Calculated properties

Formula & Symmetry & Functional & Result \\
\hline
tetragonal ordered Ta1.75Nb0.25Au & I4mm & DFT-HSE06 & unit cell volume (24 atoms) 424.2 Å³ \\
orthorhombic Ti4NiPd & Cmmm & OFR2 & unit cell volume 180.2 Å³; number of formula units Z 2 \\
cubic Zn4SnSiO8 & F-43m & DFT-PBEsol & unit cell volume 595.0 Å³; number of formula units Z 4 \\
GeBPO5 & P212121 & r2SCAN+rVV10 & unit cell volume 421.8 Å³; number of formula units Z 4 \\
hexagonal YRh2Sn & P63/mmc & DFT-r2SCAN & unit cell volume 154.8 Å³; number of atoms in the cell 8 \\
Mg3Pd2Zn4 & C2/m & DFT-r2SCAN & unit-cell volume 291.4 Å³; number of formula units Z 2 \\
hexagonal RuSi2Al6 & P-62m & TM & unit-cell volume 138.9 Å³; number of atoms in the cell 9; volume per atom 15.43 Å³ \\
zinc-blende cadmium sulfide & F-43m & DFT-PBE & unit cell volume (Z = 4) 207.0 Å³ \\
beta-silicon nitride & P63/m & PBEsol+D3 & unit cell volume (14 atoms) 146.7 Å³ \\
RhAu3 & Pm-3m & DFT (LDA) & cell volume V (Z = 1) 63.97 Å³ \\
Sr4Zn2Sb3P & Cm & DFT-HSE06 & unit cell volume 607.1 Å³; number of atoms in the cell 20; volume per atom 30.35 Å³ \\
orthorhombic TiNb2Sn & Ama2 & SevenNet-0 (machine-learned potential) & unit cell volume 298.3 Å³; number of atoms in the cell 16 \\
monoclinic ScHfP2 & C2/m & MACE-MPA-0 (machine-learned potential) & cell volume (Z = 2) 143.7 Å³ \\
Al2O & Fmmm & HSE06+D3 & volume of the conventional unit cell (Z = 4) 201.4 Å³; volume per atom 16.78 Å³ \\
211 MAX phase Ta2AlC & - & DFT-r2SCAN & unit cell volume 114.1 Å³; number of atoms in the cell 8 \\
monoclinic PtPdTe2Se2 & P21/c & PET-MAD-S 1.6 (machine-learned potential) & conventional cell volume (12 atoms) 268.0 Å³ \\